DFT results

H6LiMnSr2 (space group P-3m1) by r²SCAN+rVV10 → unit cell volume 109.0 Å³, number of formula units Z 1
CaSnZn (space group P6_3mc) by r²SCAN → unit cell volume 141.6 Å³, number of atoms in the cell 6
lithium aluminum selenide (space group Pmm2) by PBEsol → unit cell volume 90.57 Å³, number of atoms in the cell 4
Cl12Cs4GeZr (space group R-3m) by PET-OMat-S (machine-learned potential) → unit cell volume (hexagonal axes) 1828 Å³, number of atoms in the cell 54, volume per atom 33.84 Å³
TiHf2NbO8 (space group Cm) by r²SCAN → unit cell volume 314.1 Å³, number of atoms in the cell 24
TiWO5 (space group Pmma) by PET-OMat-S (machine-learned potential) (remark: doubtful: it relaxed to a cell whose proportions differ from the given one's by over 8%) → unit cell volume (Z = 2) 167.2 Å³
Pt4NbV3 (space group I4/mmm) by HSEsol → unit cell volume (16 atoms) 225.7 Å³, volume per atom 14.10 Å³
Na2NiO2Rb (space group I4/mmm) by r²SCAN → unit cell volume 201.3 Å³, number of formula units Z 2, volume per atom 16.77 Å³